Computed values

According to r²SCAN+SOC, triclinic CaLa4Cu6S10 (space group P-1, triclinic) has a valence spin splitting of 0.00 meV, a valence spin splitting coefficient α of 0.00 eV Å, a conduction spin splitting of 0.00 meV and a conduction spin splitting coefficient α of 0.00 eV Å.